First-principles data

Task: estimate the r2SCAN+U result for Tl2TiO3 [Pnma, No. 62].
Answer: Debye mean of the sound speeds 1.59 km/s, highest sound speed in any direction 2.78 km/s, lowest sound speed in any direction 1.17 km/s, acoustic impedance of a polycrystal 18.0 MRayl and least lattice thermal conductivity at 300 K by Cahill's model 0.40 W/(m K)